Co₄PtRh₃ in R3m by MACE-MPA-0 (machine-learned potential) → unit-cell volume (hexagonal axes, Z = 3) 314.7 Å³, volume per atom 13.11 Å³